DFT results

At the RPBE level, Sr2Pt7Al12 [P-6] shows an adsorption energy of C by RPBE of 3.273 eV and an adsorption energy of C less that of CH3 by RPBE of 2.90 eV.
At the RPBE level, monoclinic Ag2CdSnTe3Se (010) [Cm] (remark: relaxed again to a volume 10% larger than its try's) shows an adsorption energy of C by RPBE of 4.68 eV.
At the RPBE level, tetragonal Fe2Co3 (110) [I4/mmm] shows an adsorption energy of C by RPBE of 1.654 eV, an adsorption energy of CH3 by RPBE of 0.74 eV and an adsorption energy of C less that of CH3 by RPBE of 0.92 eV.